compound  symmetry  system  theory  luminescence band width at 300 K for capture of an electron by the defect with charge +1 [eV]
MgGeTeO6  P-31c  Co on Mg's site  r2SCAN with HSE06 band edges  0.56